Computed values

Within DFT-r2SCAN, BaAg$_{10}$Zn$_{2}$ [Fmmm, no. 69] is found to have a L* (CIELAB colour) of 91, a color coordinate a* of 1, a b* coordinate in CIELAB colour space of 3 and a chroma (C*$_{ab}$) of 3.

HfZr2C3 [P-3m1] was studied in DFT-r2SCAN, where its L* (CIELAB colour) equals 72, its color coordinate a* equals 1, its b* coordinate in CIELAB colour space equals 4 and its chroma (C*$_{ab}$) equals 5.

Sc2MnAlC [P4/mmm] was studied in DFT-r2SCAN, where its L* (CIELAB colour) equals 74, its color coordinate a* equals 3, its b* coordinate in CIELAB colour space equals 0.00 and its chroma (C*$_{ab}$) equals 3.

ScAu$_{2}$Zn$_{4}$ [P4$_{2}$/mnm, no. 136] was studied in DFT-r2SCAN, where its L* (CIELAB colour) equals 81, its color coordinate a* equals 1, its b* coordinate in CIELAB colour space equals -1 and its chroma (C*$_{ab}$) equals 2.

Al4IrNiY2 [Amm2] was studied in DFT-r2SCAN, where its L* (CIELAB colour) equals 77, its color coordinate a* equals 1, its b* coordinate in CIELAB colour space equals 2 and its chroma (C*$_{ab}$) equals 2.

CaRuPdSi$_{2}$ [I$\bar{4}$m2, no. 119] was studied in DFT-r2SCAN, where its L* (CIELAB colour) equals 75, its color coordinate a* equals 6, its b* coordinate in CIELAB colour space equals 4 and its chroma (C*$_{ab}$) equals 7.

CaIrGa$_{2}$Al$_{2}$ [Pmma, no. 51] was studied in DFT-r2SCAN, where its L* (CIELAB colour) equals 80, its color coordinate a* equals 0.00, its b* coordinate in CIELAB colour space equals -3 and its chroma (C*$_{ab}$) equals 3.

Within DFT-r2SCAN, Au3ZnAl [Cmcm] is found to have a L* (CIELAB colour) of 89, a color coordinate a* of 2, a b* coordinate in CIELAB colour space of 4 and a chroma (C*$_{ab}$) of 4.